Computed values

When monoclinic I4NaRbTl2 (P2/m) is calculated with r2SCAN shifted to the HSE06 gap + spin-orbit coupling, the refractive index n_b at 589 nm is 2.19, the index of refraction at 25° to the a-axis for a wavelength of 589 nm is 2.20 and the n(589 nm) at 44° from c is 2.20. When orthorhombic K3O4Pd2 (Cmcm) is calculated with r²SCAN, the K 3p electron count per atom (filled states) is 5.9, the mean energy of the filled potassium 3p states measured from the Fermi level is -13.29 eV, the Pd 4d electron count per atom (filled states) is 8.4, the mean energy of the filled palladium 4d states measured from the Fermi level is -2.79 eV, the O 2p electron count per atom (filled states) is 5.0 and the mean energy of the filled oxygen 2p states measured from the Fermi level is -3.02 eV. We ran r²SCAN on tetragonal BaCaSi (P4/nmm) (absolute temperature 600 K) and found that its median mean free path of heat-carrying phonons is 3.0 nm, its median group velocity v_g of the heat carriers is 2.0 km/s and its median lifetime of heat-carrying phonons is 1.9 ps. When the (010) surface plane of monoclinic AlC4Nb2Ti (C2/m) (6.2 Å thin film) is calculated with r²SCAN, the density of states within about 0.2 eV of the Fermi energy is 0.327 states/eV per atom. We ran r2SCAN+rVV10 on orthorhombic As2Cs2KTl (Ibam) and found that its mean net atomic charge of Cs from Bader analysis is 0.70 e, its mean net atomic charge of K from Bader analysis is 0.72 e, its mean net atomic charge of Tl from Bader analysis is 0.26 e and its mean net atomic charge of As from Bader analysis is -1.19 e. When tetragonal Sr4Te5Y (I4/m) is calculated with r2SCAN+rVV10, the unscreened intraband plasma energy is 2.43 eV, the minimum principal-axis bare plasma energy ħω_p,min is 2.30 eV, the energy of the lowest-lying plasmon is 1.10 eV, the width of the transparency window above the plasmon is 1.68 eV, the solar absorptance of an opaque sample is 77 % and the VLT (10 nm film) is 90 %. We ran r2SCAN with hybrid band edges on a-Al0.7Sn0.3O1.65 on a GaN substrate (remark: a learned potential made the glass) and found that its ΔE_v (GaN relative to Al0.7Sn0.3O1.65) is 1.58 eV. We ran HSE06 + spin-orbit coupling on electrons in the conduction band of rhombohedral O16Sr2Ti7 (R-3) (remark: The electrons are so heavy that they may hop rather than move in bands, which the calculation assumes) and found that its thermopower at 600 K for a doping level of 1e+18 cm⁻³ is -860 μV/K, its thermopower at 600 K for a doping level of 1e+19 cm⁻³ is -662 μV/K, its thermopower at 600 K for a doping level of 1e+20 cm⁻³ is -464 μV/K and its thermopower at 600 K for a doping level of 1e+21 cm⁻³ is -264 μV/K.